[r2SCAN+rVV10] Ba2SnSbO6 (I4/mmm): cell volume V = 582.4 Å³, number of atoms in the cell = 40, volume per atom = 14.56 Å³
[MACE-MPA-0 (machine-learned potential)] orthorhombic In (Cmce, no. 64) (remark: doubtful: it relaxed to a cell whose proportions differ from the given one's by over 8%): cell volume V (8 atoms) = 240.8 Å³
[DFT (r2SCAN)] monoclinic Ca₂Ga₂Ge (C2/m, no. 12): cell volume V = 459.0 Å³, number of atoms in the cell = 20, volume per atom = 22.95 Å³
[DFT-PBEsol] ZrTiGe2Si2 (C2): cell volume V = 190.3 Å³, number of formula units Z = 2